V2Ni (space group Cmmm, no. 65) by DFT-r2SCAN -> largest atomic moment 0.61 μB, magnetisation 0.00 T, size of the spin polarisation at Fermi level 0.00 %, lead of parallel spins over the best other order -12.8 meV per magnetic atom
Sr3Cu2O5 (space group Immm, no. 71) by r²SCAN+U -> largest atomic moment 0.54 μB, magnetisation 0.00 T, lead of parallel spins over the best other order -143 meV per magnetic atom
V9Fe3Ga4 (space group Pm, no. 6) by DFT-r2SCAN (remark: the magnetic order is undecided) -> largest atomic moment 2.14 μB, magnetisation 0.07 T, size of the spin polarisation at Fermi level 31 %
Gd2CuTiO6 (space group P21/c, no. 14) by r²SCAN+U -> largest atomic moment 6.84 μB, magnetisation 0.00 T, lead of parallel spins over the best other order -38 meV per magnetic atom
ThVB2 (space group Pnma, no. 62) by DFT-r2SCAN -> largest atomic moment 1.63 μB, magnetisation 0.00 T, size of the spin polarisation at Fermi level 0.00 %, lead of parallel spins over the best other order -98 meV per magnetic atom
Cu2Ni3S4 (space group C2, no. 5) by r²SCAN+rVV10 (remark: the magnetic order is undecided) -> largest atomic moment 0.62 μB, magnetisation 0.00 T, size of the spin polarisation at Fermi level 0.00 %, lead of parallel spins over the best other order -1 meV per magnetic atom
Cr8ZrTi7F48 (space group I4/mmm, no. 139) by r²SCAN+U -> largest atomic moment 3.14 μB, magnetisation 0.00 T, lead of parallel spins over the best other order -2 meV per magnetic atom
Mn2GeO4 (space group P-42m, no. 111) by DFT-r2SCAN -> largest atomic moment 3.96 μB, magnetisation 0.00 T, lead of parallel spins over the best other order -101.3 meV per magnetic atom